r2SCAN gives AlMo8V2 [C2/m] a states at the Fermi level of 0.68 per eV per atom.
r2SCAN gives Nb3RuTi2 [P63/mmc] a states at the Fermi level of 0.55 per eV per atom.
r2SCAN predicts that AuPd6Sc [P4/mmm] has a states at the Fermi level of 0.86 per eV per atom.
r2SCAN predicts that La3P8Ru8 [P4/mmm] has a states at the Fermi level of 0.38 per eV per atom.